According to r²SCAN, Bi10Mo3O24 (space group C2) has an occupation n_2p per O atom of 4.9 and an occupied O 2p band centre relative to the VBM of -2.52 eV. According to r2SCAN+rVV10, KGdPo2 (space group R-3m) has an occupation n_3p per K atom of 6.0, an occupied K 3p band centre relative to the VBM of -14.12 eV, an occupation n_5d per Gd atom of 1.8, an occupied Gd 5d band centre relative to the VBM of -2.16 eV, an occupation n_4f per Gd atom of 7.1 and an occupied Gd 4f band centre relative to the VBM of -5.45 eV. At the r2SCAN+rVV10 level, CaPb2US6 (space group P2_1/c) shows an occupation n_6s per Pb atom of 1.9, an occupied Pb 6s band centre relative to the VBM of -6.46 eV, an occupation n_6p per Pb atom of 1.4, an occupation n_6d per U atom of 2.9, an occupation n_5f per U atom of 2.8 and an occupied U 5f band centre relative to the VBM of -1.26 eV. According to r²SCAN, LuYO3 (space group P6_3/mmc) has an occupation n_5d per Lu atom of 1.3, an occupied Lu 5d band centre relative to the VBM of -2.91 eV, an occupation n_4f per Lu atom of 14, an occupied Lu 4f band centre relative to the VBM of -1.79 eV, an occupation n_4d per Y atom of 1.1 and an occupied Y 4d band centre relative to the VBM of -2.34 eV. According to r2SCAN+U, Cs3RbPu2Br9 (space group C2/m) has an occupation n_5p per Cs atom of 6.0, a DOS-weighted average of E − E_F over occupied Cs 5p states of -10.37 eV, an occupation n_4p per Rb atom of 6.0, a DOS-weighted average of E − E_F over occupied Rb 4p states of -12.43 eV, an occupation n_6d per Pu atom of 1.7 and an occupation n_5f per Pu atom of 5.6. According to r²SCAN, Nb2PdIn (space group Pmma) has an occupation n_5p per In atom of 2.2 and a DOS-weighted average of E − E_F over occupied In 5p states of -3.35 eV. At the r2SCAN+U+rVV10 level, WO3N2H4 (space group P3_221) shows an occupation n_1s per H atom of 0.4 and an occupied H 1s band centre relative to the VBM of -6.15 eV. At the r²SCAN level, AgW3O9F (space group Cc) shows an occupation n_2p per F atom of 5.6 and an occupied F 2p band centre relative to the VBM of -4.13 eV. At the r²SCAN level, SrPdGa6 (space group P4/mmm) shows an occupation n_4d per Pd atom of 9.2, a DOS-weighted average of E − E_F over occupied Pd 4d states of -3.91 eV, an occupation n_4s per Ga atom of 1.1, a DOS-weighted average of E − E_F over occupied Ga 4s states of -6.69 eV, an occupation n_4p per Ga atom of 2.2 and a DOS-weighted average of E − E_F over occupied Ga 4p states of -3.45 eV. According to r2SCAN+rVV10, AgHg2InS4 (space group Cm) has an occupation n_4d per Ag atom of 9.8, a DOS-weighted average of E − E_F over occupied Ag 4d states of -3.18 eV, an occupation n_5d per Hg atom of 9.9, a DOS-weighted average of E − E_F over occupied Hg 5d states of -6.88 eV, an occupation n_5s per In atom of 1.0 and a DOS-weighted average of E − E_F over occupied In 5s states of -7.14 eV. According to r²SCAN, Rh2AuZn9 (space group P4/mmm) has an occupation n_4d per Rh atom of 8.9, a DOS-weighted average of E − E_F over occupied Rh 4d states of -2.54 eV, an occupation n_5d per Au atom of 9.8, a DOS-weighted average of E − E_F over occupied Au 5d states of -5.46 eV, an occupation n_3d per Zn atom of 10 and a DOS-weighted average of E − E_F over occupied Zn 3d states of -7.81 eV. According to r²SCAN, LiPtBi2 (space group P-3m1) has an occupation n_5d per Pt atom of 9.1, a DOS-weighted average of E − E_F over occupied Pt 5d states of -3.58 eV, an occupation n_6s per Bi atom of 1.8, a DOS-weighted average of E − E_F over occupied Bi 6s states of -11.15 eV, an occupation n_6p per Bi atom of 3.4 and a DOS-weighted average of E − E_F over occupied Bi 6p states of -2.98 eV.